* β-Si3N4 in P63/m, Hf on Si's site next to O on N's site: r²SCAN (remark: the host may rearrange around Hf_Si–O_N(-1)) E(-1/+1) - E_VBM 3.17 eV, E(-3/-1) - E_VBM 3.80 eV
* GaTeF in Pm, Co on Ga's site, site 1b at 0.14 0.5 0.52: r2SCAN+rVV10 with HSE06 band edges E(0/+1) - E_VBM 0.30 eV, donor ionization energy (0/+1) 2.58 eV, acceptor ionization energy (-1/0) 0.67 eV, E_CBM - E(-1/0) 2.21 eV, E(-2/-1) - E_VBM 2.77 eV, E_CBM - E(-2/-1) 0.11 eV
* K3NbSe4 in Pnma, bromine substitutional on selenium (BrSe), site 8d at 0.17 0.57 0.95: HSE (remark: further charges may be stable) E(0/+1) - E_VBM 1.74 eV, donor ionization energy (0/+1) 0.92 eV
* Na2Se3 (sodium triselenide) in Pnma, nitrogen substitutional on selenium (NSe), site 4c at 0.38 0.25 0.2: r2SCAN with HSE06 band edges (remark: further charges may be stable) acceptor ionization energy (-1/0) 1.02 eV, E_CBM - E(-1/0) 0.37 eV